Compound & Space group & measured & Method & Result \\
\hline
Cu1 Ge2 P3 & Cc & Cu1 Ge2 P3 (phase not stated): density 4.318 g/cm³ & r²SCAN & density ρ 4.37 g/cm3; signed distance to the hull of all other phases (positive above) -37 meV atom⁻¹; cohesive energy 3.78 eV per atom \\
BP(110) (F-43m)/RbPrSe$_{2}$(10-14) (R-3m) interface & - & - & r²SCAN+rVV10 & ideal work of separation (W$_{sep}$) 0.68 J/m2; shortest interatomic distance across the interface 2.20 Å; dipole potential step across the interface 1.89 eV \\